Simulation summary

crystal & symmetry & system & theory & result \\
\hline
HgNiF$_{2}$ & No. 43 & - & r²SCAN+U shifted to the HSE06 gap & refractive index n along [100] at λ = 589 nm 2.42; refractive index n$_{b}$ at 589 nm 2.48; index of refraction along c at a wavelength of 589 nm 2.50 \\
Cu2SiSe3 & Cc & Cu vacancy, site 4a at 0 0.09 0, in the growth that favours it most & r²SCAN with HSE06 band edges & defect formation energy at mid-gap -0.01 eV \\
Cu$_{5}$Zn$_{2}$Al$_{5}$ & No. 166 & - & r²SCAN, from the optical spectrum & ω$_{p}$,intra 7.04 eV \\
NiAgIn$_{4}$ & No. 127 & superlattice with a 2 + 2 repeat & DFT-PBEsol & average volume per atom 19.8 Å^3/atom \\